[r2SCAN] rhombohedral Y3Mn2Co7 intermetallic [R-3m]: formation energy per atom = -0.12 eV atom⁻¹
[r2SCAN] Ba3Sr5Bi8O20 [Pm]: formation energy per atom = -2.14 eV atom⁻¹